Simulation summary

BaTiS3 in Cmc21 by r2SCAN -> c-axis electron effective mass 0.34 m_e, effective mass of electrons along the crystallographic a axis 0.53 m_e, effective mass of electrons along the crystallographic b axis 1.1 m_e
ZnIn4Sb4S in R3m by PET-OMat-S (machine-learned potential) -> volume per atom 33.7 Å3/atom
GdErH2Br4 in P-6m2 by r2SCAN+rVV10 -> average atomic basin volume of gadolinium from Bader analysis 15.6 Å^3, average atomic basin volume of erbium from Bader analysis 14.2 Å^3, average atomic basin volume of hydrogen from Bader analysis 7.3 Å^3, average atomic basin volume of bromine from Bader analysis 32.8 Å^3
In2Ga3P4As in Imm2 by r2SCAN -> theoretical band gap Eg 1.33 eV
Nb4P2S21 in C2 by r2SCAN -> r2SCAN band gap before spin-orbit correction 1.45 eV
K2Cu2(SeO3)3 in P21/c by r2SCAN+U -> theoretical Eg (direct) 1.47 eV
Li2Rh3B2 in Pbam by r2SCAN -> density of states at the Fermi energy 0.16 per eV per atom
Ti2O3 in C2/c by r2SCAN+U -> density 4.40 g/cm3 [experiment: Ti2O3 (trigonal, R-3c): density 4.6 g/cm³]